Formula, Symmetry, Functional, Result
niobium titanium silicide NbTiSi2, No. 187, SCAN, unit cell volume (4 atoms) 61.54 Å³
C8H12FeK2N12, No. 148, r²SCAN+rVV10, unit cell volume (hexagonal axes) 1235 Å³; number of formula units Z 3
calcium gallium silicide Ca2GaSi3, No. 25, HISS+SOC, unit cell volume 124.9 Å³; number of formula units Z 1
hafnium germanide Hf2Ge, No. 140, DFT (r2SCAN), unit cell volume 229.4 Å³; number of atoms in the cell 12
Ba-Ga compound Ba2Ga, No. 139, hybrid DFT (HSE06), unit cell volume 266.9 Å³; number of atoms in the cell 6
nickel iridium sulfide Ni2Ir2S5, No. 13, r²SCAN+rVV10, unit cell volume 1067 Å³; number of formula units Z 8; volume per atom 14.82 Å³
Ta-Al compound TaAl, No. 187, DFT (r2SCAN), unit cell volume 34.10 Å³; number of atoms in the cell 2; volume per atom 17.05 Å³
ordered In0.8Al0.2N, No. 4, DFT (r2SCAN), unit cell volume (20 atoms) 287.4 Å³; volume per atom 14.37 Å³